First-principles data

r2SCAN predicts that monoclinic TiSc2P3 in C2/m has a C46 of 24.0 GPa.

r2SCAN gives monoclinic Pt4Rh3V2 in C2/m a Weiss constant θ of 67 K.

r2SCAN+rVV10 gives tetragonal Ag3ScSr2Sb4 in P-4m2 a perceptual lightness L* of 68, an a* value of 1, a color parameter b* of -5 and a CIELAB chroma C* of 6.

r2SCAN gives Co2AlSi in P4/mmm a density of states N(E) averaged over approximately E_F ± 0.4 eV of 0.258 states/eV per atom, a spin polarisation in the vicinity of the Fermi level of 53.63 %, a maximum phonon frequency at Γ (simulation cell) of 431.4 cm^-1, a maximum atom-resolved spin moment of 0.733 Bohr magnetons and a mixing enthalpy with respect to Pm-3m CoSi and Pm-3m CoAl of -82.41 meV per atom.